{"compound": "guyanaite (CrHO2)", "space_group": "Pmn2_1", "method": "r2SCAN+U", "stiffness coefficient c44 [GPa]": 166, "stiffness coefficient c55 [GPa]": 97.5, "stiffness coefficient c66 [GPa]": 111}
{"compound": "marinite CoLi2O8S2", "method": "r2SCAN+U", "stiffness coefficient c46 [GPa]": 1.3}
{"compound": "Cu7In3", "space_group": "P-1", "method": "r²SCAN", "stiffness coefficient c24 [GPa]": -2.4, "stiffness coefficient c25 [GPa]": 1.0, "stiffness coefficient c26 [GPa]": -4.3, "stiffness coefficient c34 [GPa]": 4.9, "stiffness coefficient c35 [GPa]": -3.5, "stiffness coefficient c36 [GPa]": -7.9}
{"compound": "Al2GaPt4Y", "space_group": "R-3m", "method": "r²SCAN", "stiffness coefficient c11 [GPa]": 268, "stiffness coefficient c12 [GPa]": 130, "stiffness coefficient c13 [GPa]": 107, "stiffness coefficient c33 [GPa]": 165, "stiffness coefficient c44 [GPa]": 68.3, "stiffness coefficient c14 [GPa]": 1.9}